Calculated properties

PBEsol+SOC gives FrCsAgScCl6 in F-43m a calculated E_g of 3.2 eV. r²SCAN+rVV10 with HSE06 band edges gives Sn vacancy in Ba3Sn2P4 in P21/c (site 4e at 0.35 0.62 0.41, in the growth that favours it most) (remark: further charges may be stable) a formation energy (charge +4, Fermi level at VBM) of 0.99 eV, a formation energy (charge +3, Fermi level at VBM) of 0.53 eV, a formation energy (charge +2, Fermi level at VBM) of 0.21 eV, a formation energy (charge +1, Fermi level at VBM) of 1.42 eV, a formation energy (charge 0, Fermi level at VBM) of 2.21 eV and a formation energy (charge -2, Fermi level at VBM) of 4.25 eV.